La<sub>21</sub>Cr<sub>8</sub>C<sub>12</sub>Sb<sub>7</sub> in Fm-3m by DFT-r2SCAN => energy above hull 0.0 meV/atom, cohesive energy 5.26 eV/atom, states at Fermi level 0.64 per eV per atom, unenhanced Sommerfeld coefficient 72.5 mJ/(mol K²), density 6.32 g/cm³, formation energy with spin-orbit coupling -0.682 eV/atom
Sc4Rh5Ga in P4/mmm by DFT-r2SCAN => energy above hull 45 meV/atom, cohesive energy 5.63 eV/atom, states at Fermi level 0.24 per eV per atom, unenhanced Sommerfeld coefficient 5.7 mJ/(mol K²), density 7.98 g/cm³
NiTeSe in Pmn2<sub>1</sub> by DFT-r2SCAN => energy above hull 47 meV/atom, cohesive energy 3.38 eV/atom, states at Fermi level 0.07 per eV per atom, unenhanced Sommerfeld coefficient 0.51 mJ/(mol K²), density 6.97 g/cm³, formation energy with spin-orbit coupling -0.224 eV/atom [experiment: NiTeSe (kitkaite, P-3m1): density 7.22 g/cm³ (measured specific gravity)]
Ag<sub>12</sub>TeO<sub>7</sub> in R-3 by DFT-r2SCAN => energy above hull 61 meV/atom, cohesive energy 3.11 eV/atom, states at Fermi level 0.22 per eV per atom, unenhanced Sommerfeld coefficient 10.6 mJ/(mol K²), density 8.66 g/cm³, formation energy with spin-orbit coupling -0.280 eV/atom
MnRh<sub>6</sub>Ga<sub>5</sub> in Cmmm by DFT-r2SCAN => energy above hull 0.0 meV/atom, cohesive energy 4.91 eV/atom, states at Fermi level 0.18 per eV per atom, unenhanced Sommerfeld coefficient 5.0 mJ/(mol K²), density 10.41 g/cm³
La<sub>2</sub>PdSn<sub>8</sub> in P4/mmm by DFT-r2SCAN => energy above hull 98 meV/atom, cohesive energy 3.91 eV/atom, states at Fermi level 0.57 per eV per atom, unenhanced Sommerfeld coefficient 14.7 mJ/(mol K²), density 7.62 g/cm³, formation energy with spin-orbit coupling -0.446 eV/atom
Sc<sub>4</sub>Ni<sub>3</sub>Cu in P4/mmm by DFT-r2SCAN => energy above hull 0.0 meV/atom, cohesive energy 4.66 eV/atom, states at Fermi level 0.61 per eV per atom, unenhanced Sommerfeld coefficient 11.44 mJ/(mol K²), density 5.47 g/cm³
Zr<sub>5</sub>Rh<sub>2</sub>In<sub>4</sub> in Pbam by DFT-r2SCAN => energy above hull 0.0 meV/atom, cohesive energy 5.09 eV/atom, states at Fermi level 0.27 per eV per atom, unenhanced Sommerfeld coefficient 7.0 mJ/(mol K²), density 8.23 g/cm³
Ag<sub>5</sub>Se<sub>2</sub>F in Cm by DFT-r2SCAN => energy above hull 56 meV/atom, cohesive energy 2.89 eV/atom, states at Fermi level 0.17 per eV per atom, unenhanced Sommerfeld coefficient 3.28 mJ/(mol K²), density 7.89 g/cm³
Ti<sub>2</sub>CrFeIr<sub>2</sub>Al<sub>2</sub> in P-4m2 by DFT-r2SCAN => energy above hull 12 meV/atom, cohesive energy 5.61 eV/atom, states at Fermi level 0.22 per eV per atom, unenhanced Sommerfeld coefficient 4.08 mJ/(mol K²), density 9.60 g/cm³, formation energy with spin-orbit coupling -0.739 eV/atom
BaCu<sub>4</sub>Al<sub>2</sub> in I4/mcm by DFT-r2SCAN => energy above hull 64 meV/atom, cohesive energy 3.71 eV/atom, states at Fermi level 0.49 per eV per atom, unenhanced Sommerfeld coefficient 8.12 mJ/(mol K²), density 6.14 g/cm³
Co<sub>6</sub>Sn<sub>4</sub>B in P6<sub>3</sub>/mmc by DFT-r2SCAN => energy above hull 71 meV/atom, cohesive energy 4.31 eV/atom, states at Fermi level 0.37 per eV per atom, unenhanced Sommerfeld coefficient 9.5 mJ/(mol K²), density 8.82 g/cm³, formation energy with spin-orbit coupling 0.020 eV/atom
La<sub>3</sub>Ni<sub>2</sub>Pd<sub>2</sub>Si<sub>4</sub> in Immm by DFT-r2SCAN => energy above hull 48 meV/atom, cohesive energy 5.21 eV/atom, states at Fermi level 0.64 per eV per atom, unenhanced Sommerfeld coefficient 16.5 mJ/(mol K²), density 6.66 g/cm³
Fe<sub>7</sub>RhN<sub>2</sub> in Fm-3m by DFT-r2SCAN => energy above hull 36 meV/atom, cohesive energy 4.86 eV/atom, states at Fermi level 0.56 per eV per atom, unenhanced Sommerfeld coefficient 13.2 mJ/(mol K²), density 7.82 g/cm³
VNi<sub>2</sub>Ir in I-4m2 by DFT-r2SCAN => energy above hull 1 meV/atom, cohesive energy 5.61 eV/atom, states at Fermi level 0.75 per eV per atom, unenhanced Sommerfeld coefficient 7.04 mJ/(mol K²), density 12.5 g/cm³, formation energy with spin-orbit coupling -0.337 eV/atom
Ca<sub>2</sub>Pd<sub>2</sub>Zn in C2/c by DFT-r2SCAN => energy above hull 9 meV/atom, cohesive energy 3.46 eV/atom, states at Fermi level 0.42 per eV per atom, unenhanced Sommerfeld coefficient 5.00 mJ/(mol K²), density 5.59 g/cm³